crystal & symmetry & method & result \\
\hline
Ra2TeSe & R-3m & r2SCAN+rVV10 & hole mass (in the ab plane) 0.87 m_e; hole mass (along c) 1.2 m_e \\
CsAuI$_4$O$_{12}$ & P-1 & r²SCAN & hole mass (at 16° from [1−10]) 5.2 m_e; hole mass (at 14° from [110]) 11 m_e; hole mass (at 20° from c) 21 m_e \\
Sr$_6$MnIn(BO$_3$)$_6$ & P-1 & r2SCAN+U & hole mass (at 4° from c) 7.3 m_e; hole mass (at 9° from the normal to the bc plane) 29 m_e \\
La$_2$AgSbS$_5$ & Cmc2$_1$ & r²SCAN & hole mass (along b) 0.63 m_e; hole mass (along c) 0.79 m_e; hole mass (along a) 1.1 m_e \\
KMgMoCl$_6$ & P-31c & r2SCAN+U+rVV10 & hole mass (in the ab plane) 8.0 m_e; hole mass (along c) 14 m_e \\
AlCmO$_3$ & R-3c & r²SCAN & hole mass (in the ab plane) 2.0 m_e; hole mass (along c) 2.3 m_e \\
K2NiCl5 & I4mm & r2SCAN+U+rVV10 & hole mass (in the ab plane) 1.6 m_e; hole mass (along c) 1.6 m_e \\
Cs3H2I & P-3m1 & r2SCAN+rVV10 & hole mass (in the ab plane) 1.5 m_e; hole mass (along c) 3.1 m_e \\
C$_2$H$_5$N$_3$O$_4$S$_2$ & P2$_1$2$_1$2$_1$ & r2SCAN+rVV10 & hole mass (along a) 4.7 m_e; hole mass (along b) 15 m_e; hole mass (along c) 28 m_e \\
BaHfF$_6$ & R-3m & r²SCAN & hole mass (in the ab plane) 2.4 m_e; hole mass (along c) 14 m_e \\
BaBi2Al4O12 & I4/m & r²SCAN & hole mass (in the ab plane) 2.4 m_e; hole mass (along c) 3.1 m_e \\
Rb$_2$LiAlP$_2$ & Ibam & r2SCAN+rVV10 & hole mass (along c) 1.2 m_e; hole mass (along a) 1.4 m_e \\
K$_2$PdO$_3$ & P6$_3$/mcm & r²SCAN & hole mass (in the ab plane) 14 m_e; hole mass (along c) 1.4 m_e \\
CHKN4O & P21/c & r2SCAN+rVV10 & hole mass (along [10−1]) 2.8 m_e; hole mass (along b) 5.6 m_e; hole mass (at 24° from the normal to the bc plane) 15 m_e \\
CaPuO4 & R-3m & r²SCAN & hole mass (in the ab plane) 1.6 m_e; hole mass (along c) 2.9 m_e \\
KIn$_2$WF$_8$ & C2/m & r2SCAN+U & hole mass (at 4° from c) 0.37 m_e; hole mass (along b) 10 m_e; hole mass (at 4° from the normal to the bc plane) 12 m_e \\